Calculated properties

When orthorhombic Cu<sub>2</sub>ZnSiS<sub>4</sub>(110) grown on tetragonal CdZnTe<sub>2</sub>(001) [zincblende (100)] is calculated with r²SCAN+rVV10 with HSE06 band edges, the valence-band offset (Cu<sub>2</sub>ZnSiS<sub>4</sub> minus CdZnTe<sub>2</sub>) is -0.45 eV and the conduction-band offset (Cu<sub>2</sub>ZnSiS<sub>4</sub> minus CdZnTe<sub>2</sub>) is 0.72 eV.

We ran r²SCAN+rVV10 with HSE06 band edges on orthorhombic Sr<sub>2</sub>In<sub>2</sub>O<sub>5</sub>(100) grown on cubic GaAs(110) and found that its valence-band offset (Sr<sub>2</sub>In<sub>2</sub>O<sub>5</sub> minus GaAs) is -0.739 eV and its conduction-band offset (Sr<sub>2</sub>In<sub>2</sub>O<sub>5</sub> minus GaAs) is 0.254 eV.

We ran r²SCAN+rVV10 with HSE06 band edges on tetragonal Bi<sub>2</sub>O<sub>2</sub>Se(112) grown on tetragonal MgF<sub>2</sub>(101), lattice match 2 and found that its valence-band offset (Bi<sub>2</sub>O<sub>2</sub>Se minus MgF<sub>2</sub>) is 5.13 eV and its conduction-band offset (Bi<sub>2</sub>O<sub>2</sub>Se minus MgF<sub>2</sub>) is -3.55 eV.

We ran r²SCAN+rVV10 with HSE06 band edges on rhombohedral CaSnO<sub>3</sub>(10-14) grown on tetragonal CuInS<sub>2</sub>(110), lattice match 2 and found that its valence-band offset (CaSnO<sub>3</sub> minus CuInS<sub>2</sub>) is -2.54 eV and its conduction-band offset (CaSnO<sub>3</sub> minus CuInS<sub>2</sub>) is 1.08 eV.

We ran r²SCAN+rVV10 with HSE06 band edges on cubic CaO(100) grown on cubic GaAs(110) and found that its valence-band offset (CaO minus GaAs) is -1.77 eV and its conduction-band offset (CaO minus GaAs) is 2.24 eV.

We ran r²SCAN+rVV10 with HSE06 band edges on orthorhombic SrTa<sub>2</sub>O<sub>6</sub>(001) grown on tetragonal CuInS<sub>2</sub>(110) and found that its valence-band offset (SrTa<sub>2</sub>O<sub>6</sub> minus CuInS<sub>2</sub>) is -3.30 eV and its conduction-band offset (SrTa<sub>2</sub>O<sub>6</sub> minus CuInS<sub>2</sub>) is 0.317 eV.

We ran r²SCAN+rVV10 with HSE06 band edges on P63cm YInO3(10-10) on I-4 Cu2ZnGeTe4(100) and found that its valence-band offset (YInO<sub>3</sub> minus Cu<sub>2</sub>ZnGeTe<sub>4</sub>) is -2.57 eV and its conduction-band offset (YInO<sub>3</sub> minus Cu<sub>2</sub>ZnGeTe<sub>4</sub>) is 0.611 eV.

When tetragonal ZrO<sub>2</sub>(001) grown on cubic MgO(100) is calculated with r²SCAN+rVV10 with HSE06 band edges, the valence-band offset (ZrO<sub>2</sub> minus MgO) is -1.14 eV and the conduction-band offset (ZrO<sub>2</sub> minus MgO) is -2.14 eV.

We ran r²SCAN+rVV10 with HSE06 band edges on trigonal MgBe<sub>2</sub>N<sub>2</sub>(0001) grown on orthorhombic LaInO<sub>3</sub>(110) and found that its valence-band offset (MgBe<sub>2</sub>N<sub>2</sub> minus LaInO<sub>3</sub>) is 1.96 eV and its conduction-band offset (MgBe<sub>2</sub>N<sub>2</sub> minus LaInO<sub>3</sub>) is 3.04 eV.

We ran r²SCAN+rVV10 with HSE06 band edges on P-4m2 AlInAs2(001) [zincblende (100)] on Pnma CaH2(001) and found that its valence-band offset (AlInAs<sub>2</sub> minus CaH<sub>2</sub>) is 1.96 eV and its conduction-band offset (AlInAs<sub>2</sub> minus CaH<sub>2</sub>) is -0.771 eV.

When F-43m CuI(110) on P42/nmc ZrO2(001), fit 2 is calculated with r²SCAN+rVV10 with HSE06 band edges, the valence-band offset (CuI minus ZrO<sub>2</sub>) is 3.55 eV and the conduction-band offset (CuI minus ZrO<sub>2</sub>) is 0.418 eV.

We ran r²SCAN+rVV10 with HSE06 band edges on orthorhombic YCuS<sub>2</sub>(100) grown on cubic AlSb(100) and found that its valence-band offset (YCuS<sub>2</sub> minus AlSb) is -1.02 eV and its conduction-band offset (YCuS<sub>2</sub> minus AlSb) is 0.08 eV.